Ta (110) [Im-3m] on top of FeCo (110) [Pm-3m] by r²SCAN+rVV10 => work of separation W_sep 5.24 J m-2, shortest distance across the interface 2.60 angstrom, contact potential difference Φ(Ta) − Φ(FeCo) -0.0117 eV
CaTe (100) [Fm-3m] on top of CrN (100) [Fm-3m] by r²SCAN+rVV10 => work of separation W_sep 0.73 J m-2, shortest distance across the interface 2.58 angstrom, dipole-induced potential shift at the interface -0.27 eV